| crystal | functional | barrier height for holes going from the film to the substrate [eV] | barrier height for electrons going from the substrate to the film [eV] |
|---|---|---|---|
| BaSrTi2O6(100) [perovskite (110)] deposited on GeSe(001) | r²SCAN+rVV10 with HSE06 band edges | -2.66 | -0.68 |